{"compound": "Co2GaAl", "space_group": "No. 123", "system": "neutral missing Ga atom, Ga-rich conditions", "method": "r²SCAN", "remark": "ends as Co on Ga's site beside a vacancy of Co", "E_form [eV]": 1.85}
{"compound": "TaMnB4", "space_group": "No. 191", "system": "neutral missing B atom, 48-atom supercell, referenced to the pure elements", "method": "r²SCAN", "remark": "doubtful", "E_form [eV]": 0.54}
{"compound": "AuCu3-type UGe3", "space_group": "Pm-3m", "system": "neutral U vacancy, U-rich", "method": "r²SCAN", "E_form [eV]": 2.57}
{"compound": "MgZn4Se5", "space_group": "I-4", "system": "neutral Se vacancy (next to 1 Mg and 3 Zn), 30-atom cell, from the pure elements", "method": "r²SCAN", "E_form [eV]": 3.94}
{"compound": "K3Cu2O4", "space_group": "No. 63", "system": "neutral missing K atom (6-fold site), 36-atom supercell, referenced to the pure elements", "method": "MACE-MPA-0 (machine-learned potential)", "E_form [eV]": 1.68}
{"compound": "Sn3Ge5Se2Te6", "space_group": "Cm", "system": "neutral Sn vacancy (site 3 of 3), 48-atom cell, from the pure elements", "method": "rev-vdW-DF2", "remark": "doubtful: it includes the strain energy of another functional's geometry", "E_form [eV]": 1.35}
{"compound": "Ba2Ag2CoO2Se2", "space_group": "I4/mmm", "system": "neutral Se vacancy, Se-rich", "method": "r²SCAN", "remark": "Another defect let the crystal relax to a form that is 6 meV per atom lower, so the crystal is unstable at 0 K", "E_form [eV]": 2.41}
{"compound": "Ca5Au3", "space_group": "No. 140", "system": "neutral missing Au atom, Wyckoff position 8h (0.37, 0.87, 0), in the Au-rich limit", "method": "r²SCAN", "E_form [eV]": 2.06}
{"compound": "CsK2Au3Sb2", "space_group": "No. 166", "system": "neutral missing K atom, 32-atom supercell, referenced to the pure elements", "method": "LDA", "remark": "doubtful: it includes the strain energy of another functional's geometry", "E_form [eV]": 2.07}
{"compound": "LaCoC", "space_group": "No. 131", "system": "neutral C-on-Co antisite defect, 24-atom supercell, referenced to the pure elements", "method": "GGA-PBEsol", "E_form [eV]": 1.24}
{"compound": "Pb2GeBr6", "space_group": "P-31m", "system": "neutral Ar interstitial, 27-atom cell, from the pure elements", "method": "r2SCAN+rVV10+SOC", "E_form [eV]": 0.86}
{"compound": "In5Ga3N8", "space_group": "P-4", "system": "neutral Ga vacancy, Ga-rich", "method": "r²SCAN", "E_form [eV]": 6.32}